DFT (r2SCAN) predicts that Hf2CoSi2 (No. 127) has an energy above hull (E_hull) of 96 meV per atom, a cohesive energy of 6.10 eV atom⁻¹, a Fermi-level density of states of 0.09 per eV per atom, a γ_band of 1.10 mJ/(mol K²), a ρ_calc of 10.18 g/cm3 and a formation energy per atom including spin-orbit coupling of -0.747 eV atom⁻¹.

r2SCAN+rVV10, harmonic predicts that Ba4Sr12LaAsS16 (No. 87) has an upper-to-lower edge frequency ratio of the lowest phonon band gap (r2SCAN, 1 if no gap) of 1, a r2SCAN ZPE of 28.2 meV per atom and a harmonic vibrational entropy at 298 K from r2SCAN of 1204 J/(mol K).

PET-MAD, harmonic, at constant volume, on a structure that the potential relaxed and DFT didn't predicts that Sr3La2Sb4 (No. 92) has a harmonic heat capacity at 298 K by a learned potential of 220.5 J/(mol K).

DFT (r2SCAN) gives Zr6PdGa (No. 200) an energy above hull (E_hull) of 60 meV per atom, a cohesive energy of 5.46 eV atom⁻¹, a Fermi-level density of states of 1.14 per eV per atom, a γ_band of 21.44 mJ/(mol K²) and a ρ_calc of 7.31 g/cm3.

DFT (r2SCAN) predicts that Ba3Al (No. 63) has an energy above hull (E_hull) of 61 meV per atom, a cohesive energy of 2.50 eV atom⁻¹, a Fermi-level density of states of 0.70 per eV per atom, a γ_band of 6.56 mJ/(mol K²) and a ρ_calc of 3.56 g/cm3.

DFT (r2SCAN) predicts that Ca2AuSn (No. 225) has an energy above hull (E_hull) of 50 meV per atom, a cohesive energy of 3.47 eV atom⁻¹, a Fermi-level density of states of 0.47 per eV per atom, a γ_band of 4.40 mJ/(mol K²), a ρ_calc of 6.36 g/cm3 and a formation energy per atom including spin-orbit coupling of -0.749 eV atom⁻¹.

DFT (r2SCAN) gives Sr4PtAg (No. 123) an energy above hull (E_hull) of 76 meV per atom, a cohesive energy of 3.02 eV atom⁻¹, a Fermi-level density of states of 0.58 per eV per atom, a γ_band of 8.16 mJ/(mol K²), a ρ_calc of 4.99 g/cm3 and a formation energy per atom including spin-orbit coupling of -0.383 eV atom⁻¹.

DFT (r2SCAN) predicts that Y3Ru4Si12 (No. 64) has an energy above hull (E_hull) of 6 meV per atom, a cohesive energy of 5.59 eV atom⁻¹, a Fermi-level density of states of 0.20 per eV per atom, a γ_band of 9.1 mJ/(mol K²) and a ρ_calc of 5.52 g/cm3.

DFT (r2SCAN) predicts that Mg2CoPd9 (No. 123) has an energy above hull (E_hull) of 26 meV per atom, a cohesive energy of 4.06 eV atom⁻¹, a Fermi-level density of states of 0.91 per eV per atom, a γ_band of 25.7 mJ/(mol K²) and a ρ_calc of 9.92 g/cm3.

r2SCAN+U predicts that SrLaFeSnO6 (Pc) has a CV,m at 50 K of 34 J/(mol K), a CV,m at 100 K of 92 J/(mol K), a CV,m at 200 K of 168 J/(mol K), a CV,m at 298 K of 203 J/(mol K), a CV,m at 600 K of 236 J/(mol K) and a CV,m at 1000 K of 244 J/(mol K).

DFT (r2SCAN) gives Pt-substituted Ni3Al (2 of 15 Ni sites) a relative formation volume of -6.59 %, an enthalpy of formation of -0.483 eV/atom and an E(compound) − E(competing phases) of -0.0067 eV/atom.

PBEsol+DMFT predicts that the (100) surface of CsCo2P2 (I4/mmm) (3.6 Å film) has a γ of 11.330 mJ/(mol K²).

r2SCAN+U, harmonic, at constant volume predicts that La2CoGaO6 (No. 148) has a r2SCAN+U harmonic constant-volume heat capacity at 298 K of 198 J/(mol K).

DFT (r2SCAN) predicts that a-W5Si2N3 (remark: a learned potential made the glass) has a vibrational entropy at 300 K of 2.98 k_B per atom and a vibrational zero-point energy of 57.3 meV per atom.

PBEsol+DMFT gives Sc6RuTe2 (P-62m) a γ of 22.140 mJ/(mol K²).

DFT (r2SCAN) predicts that Y3Fe2Ge4 (C2/m) has an energy above hull (E_hull) of 40 meV per atom, a cohesive energy of 4.79 eV atom⁻¹, a Fermi-level density of states of 0.45 per eV per atom, a γ_band of 9.54 mJ/(mol K²) and a ρ_calc of 6.36 g/cm3.

DFT (r2SCAN) predicts that Sc3Ni4As4 (No. 71) has an energy above hull (E_hull) of 16 meV per atom, a cohesive energy of 4.78 eV atom⁻¹, a Fermi-level density of states of 0.36 per eV per atom, a γ_band of 9.5 mJ/(mol K²) and a ρ_calc of 6.81 g/cm3.

PBEsol+DMFT predicts that Cr4Al5 (No. 139) has a γ of 64.206 mJ/(mol K²).

DFT (r2SCAN) gives SrLaAgAu (No. 38) an energy above hull (E_hull) of 47 meV per atom, a cohesive energy of 3.55 eV atom⁻¹, a Fermi-level density of states of 0.74 per eV per atom, a γ_band of 7.00 mJ/(mol K²), a ρ_calc of 7.60 g/cm3 and a formation energy per atom including spin-orbit coupling of -0.558 eV atom⁻¹.

DFT (r2SCAN) gives Cu9Al4 alloyed with Ag at 7 of 36 Cu positions and Sb at 5 of 16 Al positions (remark: it fails the test of stability) a relative formation volume of -5.96 %, an enthalpy of formation of -0.0501 eV/atom and an E(compound) − E(competing phases) of 0.11 eV/atom.

DFT (r2SCAN) predicts that IrPt2Zn4 (Cmmm) has an energy above hull (E_hull) of 89 meV per atom, a cohesive energy of 3.88 eV atom⁻¹, a Fermi-level density of states of 0.28 per eV per atom, a γ_band of 4.69 mJ/(mol K²), a ρ_calc of 13.17 g/cm3 and a formation energy per atom including spin-orbit coupling of -0.377 eV atom⁻¹.

PBEsol+DMFT gives MoW (No. 129) a γ of 2.882 mJ/(mol K²).

DFT (r2SCAN) gives SrVHO2 (P4/mmm) a vibrational entropy at 50 K of 4.5 J/(mol K), a vibrational entropy at 100 K of 21.0 J/(mol K), a vibrational entropy at 200 K of 58.5 J/(mol K), a vibrational entropy at 298 K of 90.5 J/(mol K), a vibrational entropy at 600 K of 160.0 J/(mol K) and a vibrational entropy at 1000 K of 218.5 J/(mol K).

DFT (r2SCAN) gives KH4F5 (I41/a) a vibrational entropy at 50 K of 33 J/(mol K), a vibrational entropy at 100 K of 89 J/(mol K), a vibrational entropy at 200 K of 170 J/(mol K), a vibrational entropy at 298 K of 229 J/(mol K), a vibrational entropy at 600 K of 352 J/(mol K) and a vibrational entropy at 1000 K of 456 J/(mol K).

PBEsol+DMFT predicts that ScTiCu (P-62m) has a γ of 15.507 mJ/(mol K²).

PBEsol+DMFT predicts that Fe2Al (I4/mcm) has a γ of 87.90 mJ/(mol K²).

r2SCAN+rVV10 predicts that amorphous Ge35Sb26Se39 (remark: a learned potential made the glass) has a vibrational entropy at 300 K of 4.99 k_B per atom and a vibrational zero-point energy of 25.0 meV per atom.

DFT (r2SCAN) gives Ba3Zn11 (No. 71) an energy above hull (E_hull) of 88 meV per atom, a cohesive energy of 1.76 eV atom⁻¹, a Fermi-level density of states of 0.49 per eV per atom, a γ_band of 16.1 mJ/(mol K²) and a ρ_calc of 5.90 g/cm3.

DFT (r2SCAN) predicts that UIrGe2 (No. 71) has an energy above hull (E_hull) of 0.0 meV per atom, a cohesive energy of 5.73 eV atom⁻¹, a Fermi-level density of states of 0.60 per eV per atom, a γ_band of 5.68 mJ/(mol K²), a ρ_calc of 12.4 g/cm3 and a formation energy per atom including spin-orbit coupling of -0.640 eV atom⁻¹.

DFT (r2SCAN) predicts that Y3RuSn3 (C2/m) has an energy above hull (E_hull) of 24 meV per atom, a cohesive energy of 4.79 eV atom⁻¹, a Fermi-level density of states of 0.63 per eV per atom, a γ_band of 10.43 mJ/(mol K²), a ρ_calc of 6.84 g/cm3 and a formation energy per atom including spin-orbit coupling of -0.732 eV atom⁻¹.

DFT (r2SCAN) gives V3Au (No. 65) an energy above hull (E_hull) of 108 meV per atom, a cohesive energy of 4.37 eV atom⁻¹, a Fermi-level density of states of 0.67 per eV per atom, a γ_band of 6.32 mJ/(mol K²), a ρ_calc of 9.96 g/cm3 and a formation energy per atom including spin-orbit coupling of -0.032 eV atom⁻¹.

r2SCAN+rVV10 gives BaTiSe3 (C2/m) an energy above hull (E_hull) of 1 meV per atom, a cohesive energy of 4.82 eV atom⁻¹, a Fermi-level density of states of 0.18 per eV per atom, a γ_band of 2.10 mJ/(mol K²) and a ρ_calc of 5.42 g/cm3.